First-principles data

With r²SCAN, we obtain for the sodium calcium iridium hydride NaCaIrH₆ (space group F4̄3m) a powder d of 3.84 pm/V, a largest d with pump and harmonic polarised alike of 5.25 pm/V, a refractive index of 1.913 and a Miller ratio of 0.204 pm/V.
Calculations on C₃₂H₂₈N₆NiO₄ (space group P1̄) with r²SCAN+rVV10 yield an energy above hull of 264 meV/atom, a cohesive energy of 5.08 eV/atom and a density of 1.54 g/cm³.
With r²SCAN, we obtain for the lutetium zirconium beryllium silicide LuZrBe₂Si₂ (space group P3̄m1) a shear modulus of 108 GPa and a Young's modulus of 250 GPa.
Calculations on the lanthanum iridium selenide La₄IrSe₃ (space group Cmmm) with r²SCAN+rVV10 yield a states at the Fermi level of 0.77 per eV per atom.